With r²SCAN, we obtain for the Ta_W + W_Ta antisite pair in D03 Ta₃W (charge: 0) an energy cost of swapping two nearby atoms of -0.08 eV.
With HSE06+SOC, we obtain for electrons in the conduction band of PtAsP [No. 198] a maximum power factor per unit relaxation time (PF/τ) for Seebeck magnitudes ≥ 100 μV/K at room temperature of 6.4 ×10¹⁰ W/(m K² s).